First-principles data

PBEsol, with HSE06's band energies predicts that SSeW (space group P-6m2, No. 187) (carriers: electrons) has an electron mobility along the highest-mobility axis (full matrix elements) of 450 cm²/Vs, a μ_n in the basal plane of a hexagonal, trigonal or tetragonal structure of 450 cm²/Vs, a c-axis electron mobility (tetragonal, trigonal or hexagonal) of 8 cm²/Vs, a weighted mobility of electrons of 530 cm²/Vs, an electron momentum scattering time of 82 fs and an abs(S) at n_e = 10¹⁸ cm⁻³ (same model) of 470 uV/K.
PBEsol, with HSE06's band energies predicts that spinel Ga2MgO4 (carriers: electrons) has an electron mobility along the highest-mobility axis (full matrix elements) of 340 cm²/Vs, a weighted electron mobility μ(m*_DOS/m_e)^(3/2) of 58 cm²/Vs, an electron momentum scattering time of 61 fs, an abs(S) at n_e = 10¹⁸ cm⁻³ (same model) of 290 uV/K, an acoustic-phonon resistivity share ρ_ac/ρ for electrons (nearest 5%) of 0.00 % and an electron density-of-states effective mass (HSE06) of 0.31 m0.